Task: estimate the r2SCAN+U result for Li$_2$MnCl$_4$ (No. 74).
Answer: magnetic moment 0.00 μB per formula unit

Task: estimate the r²SCAN result for SrMg$_2$F$_6$ (No. 62).
Answer: magnetic moment 0.00 μB per formula unit

Q: What does GGA-PBE give for Co$_2$Pt$_3$PdNi$_2$ (No. 25) (remark: another spin order may be lower)?
A: The magnetic moment is 6.86 μB per formula unit.

Task: estimate the r²SCAN result for Ti$_2$Co$_4$Al$_3$ (No. 164).
Answer: magnetic moment 4.08 μB per formula unit

Task: estimate the r²SCAN result for MgCuGe$_3$As$_5$ (No. 1).
Answer: magnetic moment 0.00 μB per formula unit

Task: estimate the r²SCAN result for V$_2$CrMn (No. 216).
Answer: magnetic moment 0.37 μB per formula unit

Q: What does r2SCAN+U give for CsBiWO$_6$ (No. 74)?
A: The magnetic moment is 0.00 μB per formula unit.

Q: What does r²SCAN give for NaCu$_2$O$_4$ (No. 88)?
A: The magnetic moment is 1.00 μB per formula unit.

Q: What does r2SCAN+rVV10 give for CsGeTaS5 (P1)?
A: The magnetic moment is 0.00 μB per formula unit.

Task: estimate the r2SCAN+rVV10 result for SnSbSe$_3$ (No. 11).
Answer: magnetic moment 0.00 μB per formula unit

Task: estimate the r2SCAN+U+rVV10 result for AgCoPO$_4$ (No. 2).
Answer: magnetic moment 0.00 μB per formula unit

Task: estimate the r²SCAN result for TmCu3Ag2 (#160) (remark: 4f moments left out).
Answer: magnetic moment 0.00 μB per formula unit

Q: What does HSEsol give for RbK2AlP2 (#72)?
A: The magnetic moment is 0.00 μB per formula unit.

Q: What does r²SCAN give for Sc$_2$Ni$_6$B (No. 225) (remark: the magnetic order is undecided)?
A: The magnetic moment is 0.84 μB per formula unit.

Task: estimate the rev-vdW-DF2 result for LiGa(CN$_2$)$_2$ (No. 21).
Answer: magnetic moment 0.00 μB per formula unit

Q: What does r²SCAN give for CoNi$_3$Ge$_3$Sb$_9$ (No. 148)?
A: The magnetic moment is 0.00 μB per formula unit.